DFT results

formula; symmetry; method; constant-volume heat capacity (Cv, 50 K) [J/(mol K)]; constant-volume heat capacity (Cv, 100 K) [J/(mol K)]; constant-volume heat capacity (Cv, 200 K) [J/(mol K)]; constant-volume heat capacity (Cv, 298 K) [J/(mol K)]; constant-volume heat capacity (Cv, 600 K) [J/(mol K)]; constant-volume heat capacity (Cv, 1000 K) [J/(mol K)]
S4Sc2Zn thiospinel; -; r2SCAN; 29.4; 84.0; 139.3; 156.8; 170.1; 172.9
orthorhombic P4Sr3; Fdd2, orthorhombic; r2SCAN+rVV10; 46.9; 103.6; 147.7; 161.0; 170.8; 173.6
triclinic BCdLiO3; P-1, triclinic; r2SCAN; 17.4; 41.4; 77.4; 99.0; 129.6; 141.0
trigonal BiINiO6; P-31c, trigonal; r2SCAN; 32.4; 72.9; 136.8; 171.9; 208.8; 218.7
orthorhombic B4Rh5Sr2; Fmmm, orthorhombic; r2SCAN; 50; 122; 198; 231; 262; 270
orthorhombic AgHgIS; P2_12_12_1, orthorhombic; r2SCAN+rVV10; 58.0; 76.4; 90.8; 95.2; 98.4; 99.2
monoclinic LiNa2Se6Y3; C2/m, monoclinic; r2SCAN+rVV10; 100; 211; 272; 287; 296; 298
InCl2; Pnna; r2SCAN+rVV10; 40.8; 56.1; 67.5; 71.1; 73.8; 74.4
SrGa4O7; C2/c; r2SCAN; 42; 104; 181; 226; 275; 290
orthorhombic HgI3K; Pna2_1, orthorhombic; r2SCAN+rVV10; 87.0; 111.5; 121.0; 123.0; 124.5; 124.5
Sn3SbF9; Pbcm; r2SCAN; 104; 185; 263; 291; 315; 321
trigonal Ba2SrTe3; P-3m1, trigonal; r2SCAN+rVV10; 91.2; 130.2; 144.6; 147.0; 148.8; 149.4